thallium lanthanum uranium selenide Tl₃La₂USe₆ (C2/m); r2SCAN+rVV10; energy above hull (E_hull) 19 meV/atom; cohesive energy per atom 4.64 eV per atom; mass density 7.11 g/cc; formation energy per atom including spin-orbit coupling -1.448 eV per atom
C₁₀H₁₃ClN₃O₃P (P1̄); r2SCAN+rVV10; energy above hull (E_hull) 268 meV/atom; cohesive energy per atom 4.70 eV per atom; mass density 1.56 g/cc
potassium magnesium zinc selenide K₂MgZn₂Se₄ (C2/m); r2SCAN+rVV10; energy above hull (E_hull) 0.0 meV/atom; cohesive energy per atom 3.18 eV per atom; mass density 4.12 g/cc
CsAl2P5O16 (Pc); r²SCAN; energy above hull (E_hull) 0.0 meV/atom; cohesive energy per atom 5.56 eV per atom; mass density 3.13 g/cc